## K2MgCd3Bi4 intermetallic (space group P-4m2)
DFT (r2SCAN) results
net magnetic moment: 0.00 μB/formula unit

## Tl2PaBr4F2 (space group C2/m)
r2SCAN+rVV10 results
magnetic moment: 1.00 μB/formula unit

## lead(II) oxide (space group R-3)
hybrid DFT (HSE06) results
magnetic moment: 0.00 μB/formula unit

## PdSe2O5 (space group C2/c)
r2SCAN+rVV10 results
magnetic moment per formula unit: 0.00 μB